* Sc2GeSe (P63/mmc): MACE-MPA-0 (machine-learned potential) volume of the unit cell 169.2 Å³, number of atoms in the cell 8, volume per atom 21.16 Å³
* BaInSn (P-6m2): r2SCAN meta-GGA unit cell volume 106.4 Å³, number of formula units Z 1
* Cd₂MgSe₃ (C2/m): HSE06 hybrid DFT unit-cell volume (Z = 4) 532.6 Å³, volume per atom 22.19 Å³
* BeAg2SiTe4 (Fmm2): PET-OMat-S (machine-learned potential) volume of the unit cell 922.1 Å³, number of formula units Z 4, volume per atom 28.81 Å³
* Ba₃S₅Sn (I4/mcm): PET-OMAD-S+D3(BJ) (machine-learned potential) conventional cell volume (36 atoms) 947.3 Å³
* AgCuTi₂ (P4mm): EAM (force field) (remark: doubtful: it relaxed to a cell whose proportions differ from the given one's by over 8%) volume of the unit cell (Z = 1) 65.71 Å³, volume per atom 16.43 Å³
* B₂₁CdN₂₁ (P6̄): r2SCAN+D4 cell volume V (43 atoms) 507.8 Å³, volume per atom 11.81 Å³
* cesium tetraiodozincate (P2₁/m): DFT (PBEsol) unit cell volume 633.1 Å³, number of atoms in the cell 14, volume per atom 45.22 Å³
* lithium iron(III) pyrophosphate (P2₁): r2SCAN+U conventional cell volume 258.1 Å³, number of atoms in the cell 22
* CuGa₂Li₃Sc₂ (I4̄2d): r2SCAN meta-GGA cell volume V (32 atoms) 485.4 Å³
* Ba₉N₁₂Ta₂ (P1̄): r2SCAN meta-GGA conventional cell volume 968.3 Å³, number of formula units Z 2, volume per atom 21.05 Å³
* CsRbRuF6 (P312): r2SCAN meta-GGA unit cell volume 207.0 Å³, number of atoms in the cell 9, volume per atom 23.00 Å³
* Ga₂Mg₂Se₃Te₂ (P3̄m1): rev-vdW-DF2 unit cell volume 236.9 Å³, number of atoms in the cell 9
* titanium monoselenide (Pnma): r2SCAN meta-GGA cell volume V 140.8 Å³, number of atoms in the cell 8
* As₂O₇Si (P2₁/c): DFT (PBEsol) cell volume 214.3 Å³, number of atoms in the cell 20, volume per atom 10.71 Å³
* GaGeS₃ (P3̄1m): r2SCAN+D3(BJ) volume of the unit cell 205.1 Å³, number of atoms in the cell 10
* Al₂As₂InP (Imm2): PET-OMAD-S (machine-learned potential) unit-cell volume (Z = 2) 283.8 Å³
* La2In2O2Se3S (Pmc21): r2SCAN+D3(BJ) unit cell volume 423.5 Å³, number of atoms in the cell 20
* Hg2Nb2O7 (Fd-3m): HSE06 hybrid DFT unit cell volume (Z = 8) 1142 Å³
* Mg₃S₂Sn₂Te₃ (R3m): DFT (PBEsol) cell volume (hexagonal axes, Z = 3) 741.7 Å³
* Ba₅Ca₄Mn₄O₂₁Y₄ (I4/m): r2SCAN+U volume of the unit cell 1078 Å³, number of atoms in the cell 76
* Al₂Au₃Zn₂ (C2/m): r2SCAN meta-GGA unit cell volume (Z = 2) 236.9 Å³
* ordered K₀.₅Na₀.₅Sr₄SnSe₃S (Pmmn): r2SCAN meta-GGA cell volume V (80 atoms) 2510 Å³
* Ag3Cl2F (I4/mmm): DFT (PBEsol) cell volume 220.3 Å³, number of atoms in the cell 12, volume per atom 18.36 Å³